{"compound": "KGaGeSe2S2", "space_group": "C2", "method": "r2SCAN meta-GGA", "unit cell volume (14 atoms) [Å³]": 389.7}
{"compound": "InGa3Al2P6", "space_group": "P1", "method": "GFN1-xTB (tight binding)", "unit cell volume [Å³]": 270.3, "number of formula units Z": 1}
{"compound": "Rb4U3SnO12", "space_group": "Im-3m", "method": "r2SCAN meta-GGA", "cell volume [Å³]": 666.8, "number of formula units Z": 2, "volume per atom [Å³]": 16.67}
{"compound": "cubic tin(II) telluride", "method": "RPBE", "unit cell volume [Å³]": 272.9, "number of atoms in the cell": 8}
{"compound": "TiW3Si2C6", "space_group": "P3m1", "method": "MACE-MPA-0 (machine-learned potential)", "unit-cell volume (12 atoms) [Å³]": 143.4}
{"compound": "K2HfSe3", "space_group": "Cmc21", "method": "GGA-PBE", "unit-cell volume [Å³]": 802.3, "number of formula units Z": 4, "volume per atom [Å³]": 33.43}
{"compound": "Mn2SbBr", "space_group": "P3m1", "method": "rVV10", "conventional cell volume [Å³]": 100.9, "number of atoms in the cell": 4}
{"compound": "La6RhIn3", "space_group": "Pnnm", "method": "r2SCAN meta-GGA", "cell volume (20 atoms) [Å³]": 629.0, "volume per atom [Å³]": 31.45}
{"compound": "BaP2", "space_group": "P21/c", "method": "r2SCAN meta-GGA", "conventional cell volume (18 atoms) [Å³]": 489.1}
{"compound": "InGaTe3", "space_group": "R3c", "method": "GGA-PBE", "cell volume (hexagonal axes, 30 atoms) [Å³]": 937.3}
{"compound": "scandium vanadate (ScVO4)", "space_group": "P2/c", "method": "r2SCAN+rVV10", "volume of the unit cell [Å³]": 121.1, "number of atoms in the cell": 12}
{"compound": "t-platinum dibismuthide", "method": "GGA-PBE", "volume of the unit cell (Z = 3) [Å³]": 247.8}
{"compound": "TbCuIn", "space_group": "P-62m", "method": "GGA-PBEsol", "volume of the unit cell (9 atoms) [Å³]": 183.9}
{"compound": "TaRh6Be5", "space_group": "Immm", "method": "r2SCAN meta-GGA", "cell volume V (Z = 2) [Å³]": 278.6}
{"compound": "SbSeCl", "space_group": "P3m1", "method": "r2SCAN+D3(BJ)", "unit cell volume (3 atoms) [Å³]": 84.24}
{"compound": "cubic lithium zinc antimonide", "method": "rVV10", "cell volume (12 atoms) [Å³]": 267.1, "volume per atom [Å³]": 22.26}
{"compound": "Bi(CN2)F", "space_group": "Pmmm", "method": "HSE06 hybrid DFT", "unit cell volume [Å³]": 94.70, "number of formula units Z": 1, "volume per atom [Å³]": 18.94}
{"compound": "MnIrB4", "space_group": "Pmm2", "method": "r2SCAN+rVV10", "unit-cell volume [Å³]": 51.48, "number of formula units Z": 1}
{"compound": "scandium oxyiodide (ScOI)", "space_group": "P6cc", "method": "HSE06 hybrid DFT", "cell volume V (36 atoms) [Å³]": 1084, "volume per atom [Å³]": 30.10}
{"compound": "Na2CaSbH", "space_group": "P4/mmm", "method": "r2SCAN+rVV10", "cell volume (5 atoms) [Å³]": 106.6}
{"compound": "NaSrZnBi", "space_group": "F-43m", "method": "r2SCAN meta-GGA", "cell volume V [Å³]": 475.2, "number of formula units Z": 4}
{"compound": "GaInSb2", "space_group": "C222", "method": "SevenNet-l3i5 (machine-learned potential)", "unit cell volume [Å³]": 210.0, "number of formula units Z": 2}
{"compound": "Tl2AgTaS4", "space_group": "P21/c", "method": "r2SCAN+rVV10", "conventional cell volume (32 atoms) [Å³]": 829.8}
{"compound": "vacancy-ordered double perovskite rubidium hexachloropalladate", "space_group": "Fm-3m", "method": "DFT-LDA", "unit cell volume [Å³]": 868.7, "number of atoms in the cell": 36}
{"compound": "BaGe4", "space_group": "I4/mmm", "method": "GGA-PBEsol", "unit cell volume (10 atoms) [Å³]": 236.3}
{"compound": "Sr2SnAsF3", "space_group": "P3m1", "method": "rev-vdW-DF2", "unit cell volume [Å³]": 153.6, "number of formula units Z": 1, "volume per atom [Å³]": 21.94}
{"compound": "rhombohedral aluminum carbide", "method": "r2SCAN+rVV10", "volume of the unit cell (hexagonal axes) [Å³]": 240.0, "number of atoms in the cell": 21}
{"compound": "KVMoF6", "space_group": "Pmmm", "method": "r2SCAN+U+rVV10", "unit cell volume (Z = 1) [Å³]": 139.6}
{"compound": "Cu2HgSnTe3Se", "space_group": "Cm", "method": "GGA-PBEsol", "unit cell volume (Z = 2) [Å³]": 449.2}
{"compound": "Cs2HgZn2SnTe6", "space_group": "C2/c", "method": "r2SCAN+rVV10", "cell volume [Å³]": 3613, "number of atoms in the cell": 96}
{"compound": "BaCaH4", "space_group": "Pmn21", "method": "r2SCAN meta-GGA", "conventional cell volume [Å³]": 182.3, "number of formula units Z": 2, "volume per atom [Å³]": 15.19}
{"compound": "W2MnCo3Ga2", "space_group": "I4mm", "method": "GGA-PBEsol", "cell volume V (Z = 2) [Å³]": 195.7}